Simulation summary

1. Ag2HgSiSe3S in Cm: GW (G₀W₀@r2SCAN) calculated VBM–CBM gap 1.31 eV
2. rhombohedral Au2PdSn in #160, in the unit cell of Au2CuSn: HSE03 calculated VBM–CBM gap 0.00 eV
3. monoclinic Tl2HfSb2O6 in #12: HSE06 calculated VBM–CBM gap 1.34 eV
4. tetragonal Sc2FeAl4Ga2 in #139, in the unit cell of Sc2FeAl4Si2: revTPSS calculated VBM–CBM gap 0.00 eV
5. Ba2MnPd3Sb4 in P-4m2: HSE06 calculated VBM–CBM gap 0.00 eV
6. tetragonal Ce3Cu4As4O2 in #139: HSE06 calculated VBM–CBM gap 0.00 eV
7. monoclinic ScAgSSe in #8, -3% (010) biaxial strain: PBEsol calculated VBM–CBM gap 0.48 eV
8. tetragonal NbPt3 in #139: optB88-vdW calculated VBM–CBM gap 0.00 eV